ordered LaCu2In0.5Al1.5 (P-4m2) by r²SCAN → calculated bandgap energy 0.00 eV